Simulation summary

Crystal & Space group & Case & Method & Remark & Result & measured \\
\hline
rhombohedral CsRbO$_6$Br$_2$ & R3m & - & GGA-PBEsol & - & mean electron effective mass 0.82 m_e & - \\
tetragonal ordered Cd$_{0.5}$Zn$_{0.5}$S & P$\bar{4}$m2 & - & r²SCAN & - & calculated smallest direct gap 1.924 eV & - \\
trigonal HfSiC$_2$ & P3m1 & - & GGA-PBEsol & - & hole mass (harmonic mean over directions) 0.896 m_e; shear modulus (Hill average) 63.33 GPa; Young's modulus (Hill average) 169.2 GPa; elastic constant C11 289.3 GPa; elastic constant C12 101.2 GPa & - \\
rhombohedral Zr$_3$CN & R3m & - & PET-OMat-S (machine-learned potential) & doubtful: the cell is unstable against strain in DFT & elastic constant C44 61.34 GPa; Poisson's ratio (Hill average) 0.270; longitudinal speed of sound in a polycrystal 6.529 km/s; transverse speed of sound in a polycrystal 3.667 km/s; elastic Debye temperature 490.9 K & - \\
tetragonal IrPtCu$_2$Zn$_4$ & P4/mmm & - & r²SCAN & - & density 12.16 g/cm³; cohesive energy 3.62 eV/atom; states at Fermi level 0.25 per eV per atom & - \\
hexagonal KLiTe & P$\bar{6}$m2 & carriers: holes & a model fitted to full electron-phonon transport (PBEsol, on bands fitted to HSE06's, with spin-orbit coupling) & - & best power factor with holes, as a mean over directions, by a model fitted to full matrix elements 2.9 μW/(cm K²) & - \\
hexagonal YCuO$_3$ & P6$_3$/mmc & - & r²SCAN & - & calculated band gap 0.00 eV & - \\
tetragonal Rb$_2$TeI$_6$ & - & - & r2SCAN+rVV10 & - & volume 42.6 Å³/atom & - \\
tetragonal HfO$_2$ & P4$_2$/nmc & +3% shear strain between [001] and [100] & GGA-PBEsol & - & mean electronic relative permittivity 5.126 & unstrained HfO2 (phase not stated): electronic permittivity 4 (from refractive index squared) \\
NaLi4 & R-3m & - & GGA-PBE & - & net magnetic moment 0.00 μB/atom & - \\
tetragonal Li$_2$CaGeO$_4$ & I$\bar{4}$2m & - & r2SCAN+rVV10 & - & density 3.71 g/cm³; energy above competing phases -23 meV/atom; cohesive energy 5.11 eV/atom & - \\
antifluorite Na2S & Fm-3m & +2% biaxial strain in the (001) plane & DFT-LDA & - & calculated smallest direct gap 2.182 eV & - \\
tetragonal TlAgZnTe$_2$ & I$\bar{4}$m2 & - & r2SCAN+rVV10 & - & formation energy -0.28 eV/atom & - \\
monoclinic KPd$_3$O$_6$ & C2/m & - & HSE06+D3 & - & largest atomic moment 0.56 μB; magnetisation 0.00 T; lead of parallel spins over the best other order 0.0 meV per magnetic atom & - \\
orthorhombic BaGeH & Cmcm & species: H2 & r2SCAN+rVV10 & - & energy to give off H2 0.90 eV per molecule; mass that the first step gives off as H2 0.24 % & - \\
CsLaS2 & R-3m & - & GGA-PBEsol & - & volume 31.5 Å³/atom & - \\